Calculated properties

We ran DFT (r2SCAN) on La3Cu3BiSb3 (R3c) and found that its D_calc is 8.00 g/cm³, its energy relative to competing phases is 15 meV atom⁻¹ and its cohesion energy is 4.24 eV/atom.

We ran DFT (r2SCAN) on KAsP2O7 (C2/c) and found that its D_calc is 2.97 g/cm³, its energy relative to competing phases is 47 meV atom⁻¹ and its cohesion energy is 4.85 eV/atom.

We ran DFT (r2SCAN) on ScPt5Si (P4/mmm) and found that its D_calc is 15.90 g/cm³, its energy relative to competing phases is -26 meV atom⁻¹, its cohesion energy is 6.32 eV/atom and its density of states at the Fermi level is 0.31 per eV per atom.

When Ti5CO2N2 (R-3m) is calculated with DFT (r2SCAN), the D_calc is 5.30 g/cm³, the energy relative to competing phases is 45 meV atom⁻¹, the cohesion energy is 6.71 eV/atom and the density of states at the Fermi level is 0.51 per eV per atom.

We ran r2SCAN+rVV10 on Hf₃TiS₆Se₂ (No. 12) and found that its D_calc is 5.804 g/cm³, its average nearest-neighbour interatomic distance is 2.516 angstrom, its lattice constant a is 24.50 angstrom, its cell parameter along the b axis is 3.610 angstrom, its unit-cell parameter c is 6.244 angstrom and its conventional-cell β is 104.6 deg.

When a-(SnO₂)₀.₇₃₉(In₂O₃)₀.₁₃₆(ZnO)₀.₁₂₅ is calculated with r2SCAN+rVV10 (remark: a learned potential made the glass), the material density is 6.58 g/cm³.

When C14 MgCo2 (P63/mmc) is calculated with DFT (r2SCAN), the D_calc is 5.97 g/cm³ and the cohesion energy is 3.70 eV/atom.

We ran r2SCAN+rVV10 on NaCu₅S₃ (No. 182) and found that its D_calc is 5.13 g/cm³, its energy relative to competing phases is -7 meV atom⁻¹, its cohesion energy is 3.88 eV/atom and its density of states at the Fermi level is 0.06 per eV per atom.

Measurements on C (phase not stated) find a density of 3.5 g/cm³ (293 K, higher of two allotrope values). We ran r2SCAN+rVV10 on C (No. 69) (remark: elastically unstable) and found that its D_calc is 2.27 g/cm³.

When Hg₄Zn₃Se₂S₅ (No. 5) is calculated with DFT (r2SCAN), the D_calc is 6.55 g/cm³, the energy relative to competing phases is 42 meV atom⁻¹ and the cohesion energy is 2.39 eV/atom.

When HfPtS₂Se₂ (No. 12) is calculated with r2SCAN+rVV10, the D_calc is 7.467 g/cm³, the average nearest-neighbour interatomic distance is 2.481 angstrom, the lattice constant a is 12.84 angstrom, the cell parameter along the b axis is 3.662 angstrom, the unit-cell parameter c is 6.089 angstrom and the conventional-cell β is 112.3 deg.

We ran DFT (r2SCAN) on Mg2ScSe3 (C2/m) and found that its D_calc is 4.38 g/cm³.

We ran DFT (r2SCAN) on Y2LiSb4 (P-4m2) and found that its D_calc is 6.187 g/cm³, its average nearest-neighbour interatomic distance is 2.886 angstrom, its lattice constant a is 4.321 angstrom, its unit-cell parameter c is 9.658 angstrom and its average Li-site bond length (4 nearest neighbors) is 2.577 angstrom.

When Ac₂InTe (No. 166) is calculated with r2SCAN+rVV10, the D_calc is 7.48 g/cm³, the cohesion energy is 4.32 eV/atom and the density of states at the Fermi level is 0.486 per eV per atom.

When ordered Ta₀.₅Nb₀.₅N (No. 186) is calculated with DFT (r2SCAN), the D_calc is 11.69 g/cm³, the energy relative to competing phases is 33 meV atom⁻¹, the cohesion energy is 7.31 eV/atom and the density of states at the Fermi level is 0.11 per eV per atom.

When SrRuH₈ (No. 107) is calculated with DFT (r2SCAN), the D_calc is 3.45 g/cm³, the energy relative to competing phases is 21 meV atom⁻¹ and the cohesion energy is 2.97 eV/atom.

We ran DFT (r2SCAN) on V₈BC₁₃H₁₃Se₁₆ (No. 143) and found that its D_calc is 4.22 g/cm³, its energy relative to competing phases is 60 meV atom⁻¹, its cohesion energy is 4.62 eV/atom and its density of states at the Fermi level is 0.25 per eV per atom.

When CaSn2O3 (Pnma) is calculated with r2SCAN+rVV10, the D_calc is 5.03 g/cm³, the energy relative to competing phases is 114 meV atom⁻¹ and the cohesion energy is 4.98 eV/atom.

When NbSiO₄ (No. 38) is calculated with DFT (r2SCAN), the D_calc is 4.43 g/cm³, the energy relative to competing phases is 96 meV atom⁻¹ and the cohesion energy is 6.56 eV/atom.

We ran a learned potential on a-Ge₁₀Si₁₇Se₇₃ and found that its mass density ρm is 3.431 g/cm³, its number of atoms per unit volume is 29.651 atoms/nm³ and its average coordination is 2.544.

As measured, Nd3B2N4 (Immm) has a density of 7.15 g/cm³ (orthorhombic, single crystal, calculated from X-ray cell). When Nd₃B₂N₄ (No. 71) is calculated with DFT (PBEsol), the D_calc is 7.18 g/cm³, the energy relative to competing phases is -13 meV atom⁻¹ and the density of states at the Fermi level is 0.13 per eV per atom.

When La4BiAs2Te (P2/m) is calculated with DFT (r2SCAN), the D_calc is 6.653 g/cm³, the average nearest-neighbour interatomic distance is 3.142 angstrom, the lattice constant a is 7.774 angstrom, the cell parameter along the b axis is 4.493 angstrom, the unit-cell parameter c is 7.885 angstrom and the conventional-cell β is 109.2 deg.

When Y2C electride (R-3m) is calculated with r2SCAN+D4, the D_calc is 4.57 g/cm³, the energy relative to competing phases is -63 meV atom⁻¹ and the density of states at the Fermi level is 0.41 per eV per atom.

We ran r2SCAN+rVV10 on Cu₂AsF (No. 4) and found that its D_calc is 6.14 g/cm³, its energy relative to competing phases is 54 meV atom⁻¹, its cohesion energy is 3.76 eV/atom and its density of states at the Fermi level is 0.21 per eV per atom.

When Cs₂HgCdF₆ (No. 225) is calculated with DFT (r2SCAN), the D_calc is 6.19 g/cm³, the energy relative to competing phases is 1 meV atom⁻¹ and the cohesion energy is 3.28 eV/atom.

When ordered Sc₀.₈Ga₀.₂N (No. 87) is calculated with DFT (r2SCAN), the D_calc is 4.81 g/cm³, the energy relative to competing phases is 142 meV atom⁻¹ and the cohesion energy is 6.02 eV/atom.

When 56Al2O3·44Nb2O5 glass is calculated with r2SCAN+rVV10 (remark: a learned potential made the glass), the material density is 3.985 g/cm³, the tensile modulus is 111.139 GPa, the average cation coordination number is 5.088, the mean bond distance is 1.893 angstrom and the energy of formation is -3.023 eV/atom.

When BaRuTeO₆ (No. 149) is calculated with DFT (r2SCAN), the D_calc is 5.53 g/cm³, the energy relative to competing phases is -12 meV atom⁻¹ and the cohesion energy is 4.78 eV/atom.

In experiments on K2Mn2(SO4)3 (P213), the density is 3.02 g/cm³ (manganolangbeinite, specific gravity). When K₂Mn₂(SO₄)₃ (No. 198) is calculated with r2SCAN+U, the D_calc is 3.03 g/cm³.

Measurements on CaMoO3 (Pnma) find a density of 5.171 g/cm³ (perovskite type, X-ray cell volume). We ran r2SCAN+U on perovskite CaMoO₃ and found that its D_calc is 5.10 g/cm³ and its energy relative to competing phases is 6 meV atom⁻¹.

We ran r2SCAN+rVV10 on Ba2CaP2 (P21/c) and found that its D_calc is 3.78 g/cm³, its energy relative to competing phases is 0 meV atom⁻¹ and its cohesion energy is 4.06 eV/atom.

We ran r2SCAN+U+rVV10 on V₂MoO₇ (No. 8) and found that its D_calc is 4.31 g/cm³ and its density of states at the Fermi level is 0.079 per eV per atom.